Computed values

Within DFT (r2SCAN), Ni8P2S [C2/m] is found to have an imaginary part of the interband dielectric function at 0.5 eV of 63, an imaginary part of the interband dielectric function at 0.75 eV of 50, an imaginary part of the interband dielectric function at 1 eV of 43, an imaginary part of the interband dielectric function at 1.25 eV of 34, an imaginary part of the interband dielectric function at 1.5 eV of 27 and an imaginary part of the interband dielectric function at 2 eV of 19.

Within DFT (r2SCAN), the niobium gallium carbide Nb2GaC [R-3m] is found to have an imaginary part of the interband dielectric function at 3 eV of 19 and an imaginary part of the interband dielectric function at 5 eV of 13.

Within DFT (r2SCAN), CaScHfPt2 intermetallic [I-4m2] is found to have an imaginary part of the interband dielectric function at 0.5 eV of 60, an imaginary part of the interband dielectric function at 0.75 eV of 36, an imaginary part of the interband dielectric function at 1 eV of 21, an imaginary part of the interband dielectric function at 1.25 eV of 14, an imaginary part of the interband dielectric function at 1.5 eV of 15 and an imaginary part of the interband dielectric function at 2 eV of 12.

Within DFT (r2SCAN), the dysprosium rhodium silicide Dy2RhSi3 [P63/mmc] is found to have an imaginary part of the interband dielectric function at 3 eV of 13 and an imaginary part of the interband dielectric function at 5 eV of 9.6.

Within DFT (r2SCAN), Mg8Ag6Zn intermetallic [R-3] is found to have an imaginary part of the interband dielectric function at 0.5 eV of 69, an imaginary part of the interband dielectric function at 0.75 eV of 25, an imaginary part of the interband dielectric function at 1 eV of 14, an imaginary part of the interband dielectric function at 1.25 eV of 20, an imaginary part of the interband dielectric function at 1.5 eV of 15 and an imaginary part of the interband dielectric function at 2 eV of 9.8.

Within DFT (r2SCAN), Ta2Au intermetallic [Fmmm] is found to have an imaginary part of the interband dielectric function at 0.5 eV of 43, an imaginary part of the interband dielectric function at 0.75 eV of 35, an imaginary part of the interband dielectric function at 1 eV of 34, an imaginary part of the interband dielectric function at 1.25 eV of 35, an imaginary part of the interband dielectric function at 1.5 eV of 30 and an imaginary part of the interband dielectric function at 2 eV of 23.

Within DFT (r2SCAN), YAu2GaAl intermetallic [P4/nmm] is found to have an imaginary part of the interband dielectric function at 3 eV of 11 and an imaginary part of the interband dielectric function at 5 eV of 6.9.

the calcium nickel arsenide CaNi3As2 [C2/m] was studied in DFT (r2SCAN), where its imaginary part of the interband dielectric function at 3 eV equals 8.5 and its imaginary part of the interband dielectric function at 5 eV equals 6.5.

PtCu2Zn4 intermetallic [I4/mmm] was studied in DFT (r2SCAN), where its imaginary part of the interband dielectric function at 3 eV equals 9.3 and its imaginary part of the interband dielectric function at 5 eV equals 6.8.

Within DFT (r2SCAN), YV2Ir2 intermetallic [I4/mmm] is found to have an imaginary part of the interband dielectric function at 0.5 eV of 58, an imaginary part of the interband dielectric function at 0.75 eV of 40, an imaginary part of the interband dielectric function at 1 eV of 29, an imaginary part of the interband dielectric function at 1.25 eV of 23, an imaginary part of the interband dielectric function at 1.5 eV of 25 and an imaginary part of the interband dielectric function at 2 eV of 21.

Within DFT (r2SCAN), B2 NiGa is found to have an imaginary part of the interband dielectric function at 3 eV of 7.1 and an imaginary part of the interband dielectric function at 5 eV of 7.1.

La8PtAg2 intermetallic [C2/m] was studied in DFT (r2SCAN), where its imaginary part of the interband dielectric function at 0.5 eV equals 90, its imaginary part of the interband dielectric function at 0.75 eV equals 67, its imaginary part of the interband dielectric function at 1 eV equals 52, its imaginary part of the interband dielectric function at 1.25 eV equals 41, its imaginary part of the interband dielectric function at 1.5 eV equals 34 and its imaginary part of the interband dielectric function at 2 eV equals 21.

Y2PtCuGa4 [Amm2] was studied in DFT (r2SCAN), where its imaginary part of the interband dielectric function at 0.5 eV equals 35, its imaginary part of the interband dielectric function at 0.75 eV equals 26, its imaginary part of the interband dielectric function at 1 eV equals 27, its imaginary part of the interband dielectric function at 1.25 eV equals 34, its imaginary part of the interband dielectric function at 1.5 eV equals 27 and its imaginary part of the interband dielectric function at 2 eV equals 23.

the silver arsenide Ag5As [Amm2] was studied in DFT (r2SCAN), where its imaginary part of the interband dielectric function at 0.5 eV equals 44, its imaginary part of the interband dielectric function at 0.75 eV equals 40, its imaginary part of the interband dielectric function at 1 eV equals 54, its imaginary part of the interband dielectric function at 1.25 eV equals 41, its imaginary part of the interband dielectric function at 1.5 eV equals 27 and its imaginary part of the interband dielectric function at 2 eV equals 19.

Within DFT (r2SCAN), Ti4Mo3Pt intermetallic [Pmmm] is found to have an imaginary part of the interband dielectric function at 3 eV of 18 and an imaginary part of the interband dielectric function at 5 eV of 11.

Within DFT (r2SCAN), V5W4Pd [P4/mmm] is found to have an imaginary part of the interband dielectric function at 3 eV of 21 and an imaginary part of the interband dielectric function at 5 eV of 18.

Within DFT (r2SCAN), the yttrium titanium iridium phosphide Y2TiIr4P3 [P-4m2] is found to have an imaginary part of the interband dielectric function at 3 eV of 17 and an imaginary part of the interband dielectric function at 5 eV of 10.

Within DFT (r2SCAN), Y2MnIr3 intermetallic [R-3m] is found to have an imaginary part of the interband dielectric function at 3 eV of 15 and an imaginary part of the interband dielectric function at 5 eV of 8.0.

Within DFT (r2SCAN), the palladium gallium silicide PdGaSi [F-43m] is found to have an imaginary part of the interband dielectric function at 3 eV of 17 and an imaginary part of the interband dielectric function at 5 eV of 5.2.

ZrRh4Zn2Sn intermetallic [P4/mmm] was studied in DFT (r2SCAN), where its imaginary part of the interband dielectric function at 3 eV equals 16 and its imaginary part of the interband dielectric function at 5 eV equals 9.9.

BaAu2ZnSn intermetallic [I-4m2] was studied in DFT (r2SCAN), where its imaginary part of the interband dielectric function at 3 eV equals 5.8 and its imaginary part of the interband dielectric function at 5 eV equals 4.9.

Within r2SCAN+rVV10, the barium calcium arsenide BaCaAs [I4/mmm] is found to have an imaginary part of the interband dielectric function at 3 eV of 11 and an imaginary part of the interband dielectric function at 5 eV of 6.3.

Within DFT (r2SCAN), CoPd2 intermetallic [I4/mmm] is found to have an imaginary part of the interband dielectric function at 0.5 eV of 71, an imaginary part of the interband dielectric function at 0.75 eV of 42, an imaginary part of the interband dielectric function at 1 eV of 33, an imaginary part of the interband dielectric function at 1.25 eV of 32, an imaginary part of the interband dielectric function at 1.5 eV of 32 and an imaginary part of the interband dielectric function at 2 eV of 21.

Within DFT (r2SCAN), YPd2Zn4 intermetallic [P42/mnm] is found to have an imaginary part of the interband dielectric function at 3 eV of 12 and an imaginary part of the interband dielectric function at 5 eV of 5.5.